With r²SCAN, we obtain for ScPt2Si2 in C2/m an electron occupation of the 3d subshell per scandium atom of 1.8, a centroid of the occupied Sc 3d PDOS (E_F = 0) of -2.45 eV, an electron occupation of the 5d subshell per platinum atom of 9.0, a centroid of the occupied Pt 5d PDOS (E_F = 0) of -4.64 eV, an electron occupation of the 3p subshell per silicon atom of 3.0 and a centroid of the occupied Si 3p PDOS (E_F = 0) of -4.55 eV.